Calculated properties

Formula; Symmetry; Case; Theory; Wavenumber below which modes carry 50% of the heat in a polycrystal with 100 nm grains [cm^-1]; Wavenumber below which modes carry 90% of the heat in a polycrystal with 100 nm grains [cm^-1]
Ga6 O14 Sr5; P21/c; at 300 K; r²SCAN; 60; 291
Cu1 Ga1 Mg2 Se4; I-42m; at 300 K; r²SCAN; 47; 112
Ba2 Sb2 Sr1; P-3m1; at 300 K; r2SCAN+rVV10; 38; 102
Er3 Ga1 S6; Cmc21; at 300 K; r²SCAN; 45; 117